Simulation summary

Within r²SCAN, CeNF [P4/nmm] is found to have a mean phonon frequency (Ce) of 158 cm-1, a mean phonon frequency (N) of 439 cm-1 and a mean phonon frequency (F) of 233 cm-1.

hydroxylborite (Mg3(BO3)(OH)3) was studied in r²SCAN, where its mean phonon frequency (Mg) equals 328 cm-1, its mean phonon frequency (H) equals 1643 cm-1, its mean phonon frequency (B) equals 895 cm-1 and its mean phonon frequency (O) equals 466 cm-1.

TlCoPaS3 [Cmcm] was studied in r²SCAN, where its mean phonon frequency equals 164 cm-1, its Debye temperature of the mean phonon frequency equals 314 K, its widest phonon gap equals 52 cm-1, its zero point energy equals 30.4 meV/atom and its isochoric specific heat at 298 K equals 0.237 J/(g K).

NaLa6OsI12 [R-3] was studied in r2SCAN+rVV10, where its mean phonon frequency (Na) equals 135 cm-1, its mean phonon frequency (La) equals 105 cm-1, its mean phonon frequency (Os) equals 106 cm-1 and its mean phonon frequency (I) equals 69 cm-1.

Within r²SCAN, CaBe2N2 [I4/mcm] is found to have a mean phonon frequency (Ca) of 202 cm-1, a mean phonon frequency (Be) of 702 cm-1 and a mean phonon frequency (N) of 527 cm-1.

Ge2SeS3 [Cm] was studied in r2SCAN+rVV10, where its mean phonon frequency (Ge) equals 206 cm-1, its mean phonon frequency (Se) equals 140 cm-1 and its mean phonon frequency (S) equals 245 cm-1.

Within r²SCAN, Cu2HgSnSe2S2 [C2] is found to have a mean phonon frequency of 152 cm-1, a Debye temperature of the mean phonon frequency of 292 K, a widest phonon gap of 32 cm-1, a zero point energy of 28.3 meV/atom and an isochoric specific heat at 298 K of 0.282 J/(g K).

Within r2SCAN+rVV10, K2CdSb(SH)S3 [P-1] is found to have a mean phonon frequency (K) of 104 cm-1, a mean phonon frequency (Cd) of 100 cm-1, a mean phonon frequency (Sb) of 125 cm-1, a mean phonon frequency (H) of 1137 cm-1 and a mean phonon frequency (S) of 202 cm-1.

Within r²SCAN, BaZn(SeO4)2 [R-3] is found to have a mean phonon frequency (Ba) of 81 cm-1, a mean phonon frequency (Zn) of 163 cm-1, a mean phonon frequency (Se) of 337 cm-1 and a mean phonon frequency (O) of 443 cm-1.

BiSbTe2S [R3m] was studied in r2SCAN+rVV10, where its mean phonon frequency (Bi) equals 74 cm-1, its mean phonon frequency (Sb) equals 92 cm-1, its mean phonon frequency (Te) equals 97 cm-1 and its mean phonon frequency (S) equals 159 cm-1.

KNaPrNbO5 [P4/nmm] was studied in r²SCAN, where its mean phonon frequency (K) equals 101 cm-1, its mean phonon frequency (Na) equals 229 cm-1, its mean phonon frequency (Pr) equals 136 cm-1, its mean phonon frequency (Nb) equals 275 cm-1 and its mean phonon frequency (O) equals 405 cm-1.

Within r²SCAN, Nb3AsP6O24 [R3] is found to have a mean phonon frequency (Nb) of 267 cm-1, a mean phonon frequency (As) of 162 cm-1, a mean phonon frequency (P) of 639 cm-1 and a mean phonon frequency (O) of 497 cm-1.

C12H12CdCl2N2O2 [P-1] was studied in r2SCAN+rVV10, where its mean phonon frequency (N) equals 696 cm-1, its mean phonon frequency (H) equals 1699 cm-1, its mean phonon frequency (Cd) equals 101 cm-1, its mean phonon frequency (C) equals 867 cm-1, its mean phonon frequency (O) equals 556 cm-1 and its mean phonon frequency (Cl) equals 161 cm-1.